Simulation summary

Calculations on cesium bismuth double molybdate [Pccm] with r²SCAN yield an electron self-trapping energy of 0.67 eV, a depth of the self-trapped electron's level of 1.60 eV and a self-trapping energy of an electron on a metal or metalloid of 0.67 eV.

With r²SCAN, we obtain for Lu2RuNi3 [R-3m] a lowest optical phonon at the zone centre (negative if imaginary) of 97.57 cm⁻¹.

Calculations on intermetallic NiRu2IrAl4 [R-3m] with r²SCAN yield a field gradient Vzz (Ni) of 0.33 ×10²¹ V/m², a field gradient's asymmetry (Ni) of 0.00, a quadrupole coupling size (Ni) of 1.29 MHz, a highest NQR line (Ni) of 0.643 MHz, a field gradient Vzz (Ru) of 0.53 ×10²¹ V/m² and a field gradient's asymmetry (Ru) of 0.00.

With PBEsol, we obtain for Mg2GeS4 [Fd-3m] a calculated band gap of 0.18 eV.

Calculations on PtAsP [P213] with r2SCAN + spin-orbit coupling (remark: The undoped crystal's own electrons and holes change the coefficient by 10 μV/K or more up to 10¹⁸ per cm³ at 900 K, and the second set's often at heavier doping and lower temperature too. Those values hang on the gap, and on giving electrons and holes the same relaxation time. r2SCAN usually makes a gap too narrow. HSE06 gives these bands a gap of 1.10 eV) yield a undoped Seebeck coefficient (600 K) of 83 μV/K and a undoped Seebeck coefficient (900 K) of 136 μV/K.

Calculations on intermetallic La2NiSn3 [Pmm2] with r²SCAN yield a plasma frequency of 2.06 eV, a rms Fermi velocity of 3.19 ×10⁵ m/s, a resistivity times mean free path of 41.0 ×10⁻¹⁶ Ω m², a lowest plasma frequency of 2.02 eV, a highest plasma frequency of 2.12 eV and a resistivity times mean free path along best axis of 35.3 ×10⁻¹⁶ Ω m².

With r²SCAN, we obtain for intermetallic MgGaSn2 [P4/mmm] an absorption of a small sphere in water (400 to 700 nm) of 5.6 μm²/μm³ and an absorption of a small sphere in water (700 to 1350 nm) of 1.1 μm²/μm³.

Calculations on KAg2AsCl6 [R3] with r2SCAN+rVV10 yield an electron mass (in the ab plane) of 1.3 m_e and an electron mass (along c) of 3.5 m_e.

Calculations on Ge3AsP2 [C2/m] with r2SCAN+D4 yield a shear modulus of 25 GPa and a Young's modulus of 60 GPa.

With r²SCAN, we obtain for intermetallic V4CoRu5 [P4/mmm] an interband ε2 (0.5 eV) of 103, an interband ε2 (0.75 eV) of 78, an interband ε2 (1 eV) of 41, an interband ε2 (1.25 eV) of 29, an interband ε2 (1.5 eV) of 32 and an interband ε2 (2 eV) of 39.

With r2SCAN+rVV10, we obtain for C8H10F3N3O4 [P1] a hole mass (along a) of 3.1 m_e.

With r²SCAN, we obtain for intermetallic Ti5Ir6Al [Immm] a states at Fermi level with spin-orbit coupling of 0.54 per eV per atom and a cohesive energy with spin-orbit coupling of 6.42 eV/atom.

With r²SCAN, we obtain for ordered In0.5Al0.5P [I-42d] (at 300 K) a cubic forces at classical thermal displacements percent of harmonic of 16, a four phonon percent of heat carrying phonons scattering of 8 and a tunnelling percent of conductivity of 1.

Calculations on P-4m2 InGaP2 (100) [zincblende (110)] on Pnma CaSnO3 (001) with r2SCAN+rVV10 yield a work of separation of 1.41 J/m², a shortest distance across of 1.89 Å and an interface dipole of 0.689 eV.

With r²SCAN, we obtain for ZnScRhO4 (zinc scandium rhodium oxide) [Imma] a mean Bader charge (Zn) of 1.35 e, a mean Bader charge (Sc) of 2.08 e, a mean Bader charge (Rh) of 1.31 e and a mean Bader charge (O) of -1.18 e.

With MS-PBEl, we obtain for intermetallic Mo2IrCo5 [Amm2] (+2.25% shear strain between [010] and [100]) a density of states within about 0.2 eV of the Fermi level of 0.587 states/eV per atom, a spin polarisation near the Fermi level of 19.74 %, a largest spin moment on one atom of 1.073 μB, an energy relative to the unstrained cell of 2.126 meV/atom and a shear stress of 2.566 GPa.

With r²SCAN, we obtain for LaSiF7 [P21/m] an electron mass (along b) of 19 m_e.

Calculations on ordered PdSe0.5S0.5 [P-4m2] with r2SCAN+rVV10 yield a net moment of 0.00 μB per atom.

With r2SCAN+rVV10, we obtain for Ho2GeI2 [R-3m] an energy of formation of -1.43 eV per atom.

Calculations on ZrPt2Zn2 [P21/m] with r²SCAN yield a states at Fermi level with spin-orbit coupling of 0.34 per eV per atom and a cohesive energy with spin-orbit coupling of 4.54 eV/atom.

Calculations on CrFe3 [P-6m2] with PET-OMat-S (machine-learned potential) yield an energy of formation of 0.12 eV per atom.

Calculations on HfZr2TaN4 (hafnium zirconium tantalum nitride) [P2/m] with r²SCAN yield a quadrupole coupling size (Ta) of 172 MHz and a highest NQR line (Ta) of 36.1 MHz.

Calculations on COTe [R3m] (+1% uniaxial strain along [11-20]) with HSE06+D3 yield a calculated smallest direct gap of 4.152 eV, an energy relative to the unstrained cell of -0.013 meV/atom and a uniaxial stress, positive in tension of 0.050 GPa.

Calculations on Zn3MoO6 (zinc molybdenum oxide) [R3] with r²SCAN yield a volume of 11.1 Å³ per atom.